Simulation summary

Calculations on MgMnO2 (R-3m, No. 166) with GGA-PBE yield a total spin moment of 0.00 μB per formula unit. With r²SCAN, we obtain for TcNi (P4/mmm, No. 123) a net magnetic moment per f.u. of 0.55 μ_B. With r²SCAN, we obtain for MnFe3 (Fm-3m) a net moment of 11.70 μB/formula unit. With r²SCAN+rVV10, we obtain for Ba7LaCoFe3S16 (Pm, No. 6) a total spin moment of 3.10 μB/formula unit. With r²SCAN, we obtain for ZnGaN2 (Pna21, No. 33) (remark: the magnetic order is undecided) a total magnetic moment of 0.43 μB/formula unit. With r²SCAN+rVV10, we obtain for MgCoCuZn2As3 (C2/m) a net magnetic moment of 0.00 μB per formula unit. With GGA-PBEsol, we obtain for TiYTa2O8 (C2, No. 5) (remark: another spin order may be lower) a net moment of 1.00 μB/formula unit. Calculations on Nb2MoCo (P4/mmm) with LDA yield a magnetic moment per formula unit of 0.00 μB.